r2SCAN+rVV10 predicts that Sn4AsTe7 in P-3m1 has an imaginary part of the interband dielectric function at 3 eV of 22 and an imaginary part of the interband dielectric function at 5 eV of 4.8.

r2SCAN meta-GGA predicts that SrPd₅Ag₇ in Imm2 has an imaginary part of the interband dielectric function at 3 eV of 9.5 and an imaginary part of the interband dielectric function at 5 eV of 4.1.

r2SCAN meta-GGA gives LaNi₃Cu₂ in Cmmm an imaginary part of the interband dielectric function at 0.5 eV of 51, an imaginary part of the interband dielectric function at 0.75 eV of 53, an imaginary part of the interband dielectric function at 1 eV of 45, an imaginary part of the interband dielectric function at 1.25 eV of 39, an imaginary part of the interband dielectric function at 1.5 eV of 35 and an imaginary part of the interband dielectric function at 2 eV of 23.

r2SCAN meta-GGA gives Cu₂AuGa in I4̄m2 an imaginary part of the interband dielectric function at 3 eV of 10 and an imaginary part of the interband dielectric function at 5 eV of 6.9.

r2SCAN meta-GGA predicts that Sc₂Au in P6̄2m has an imaginary part of the interband dielectric function at 3 eV of 11 and an imaginary part of the interband dielectric function at 5 eV of 3.9.

r2SCAN meta-GGA predicts that CuZn₂Ga in P4/mmm has an imaginary part of the interband dielectric function at 3 eV of 17 and an imaginary part of the interband dielectric function at 5 eV of 3.8.

r2SCAN meta-GGA gives BaMg2Au4Zn in R-3m an imaginary part of the interband dielectric function at 0.5 eV of 44, an imaginary part of the interband dielectric function at 0.75 eV of 34, an imaginary part of the interband dielectric function at 1 eV of 27, an imaginary part of the interband dielectric function at 1.25 eV of 31, an imaginary part of the interband dielectric function at 1.5 eV of 34 and an imaginary part of the interband dielectric function at 2 eV of 23.

r2SCAN meta-GGA predicts that YRuZn in Pnma has an imaginary part of the interband dielectric function at 0.5 eV of 71, an imaginary part of the interband dielectric function at 0.75 eV of 59, an imaginary part of the interband dielectric function at 1 eV of 44, an imaginary part of the interband dielectric function at 1.25 eV of 36, an imaginary part of the interband dielectric function at 1.5 eV of 33 and an imaginary part of the interband dielectric function at 2 eV of 27.

r2SCAN meta-GGA predicts that Mg₂HfTiRh₄ in P4/mmm has an imaginary part of the interband dielectric function at 3 eV of 15 and an imaginary part of the interband dielectric function at 5 eV of 12.

r2SCAN meta-GGA gives MgRh2P in Cmcm an imaginary part of the interband dielectric function at 3 eV of 11 and an imaginary part of the interband dielectric function at 5 eV of 7.9.

r2SCAN meta-GGA gives CaSc₃Ru₂ in P4/mmm an imaginary part of the interband dielectric function at 0.5 eV of 50, an imaginary part of the interband dielectric function at 0.75 eV of 31, an imaginary part of the interband dielectric function at 1 eV of 23, an imaginary part of the interband dielectric function at 1.25 eV of 25, an imaginary part of the interband dielectric function at 1.5 eV of 20 and an imaginary part of the interband dielectric function at 2 eV of 14.

r2SCAN meta-GGA predicts that BaCu₃In₂ in Cmcm has an imaginary part of the interband dielectric function at 3 eV of 9.3 and an imaginary part of the interband dielectric function at 5 eV of 5.0.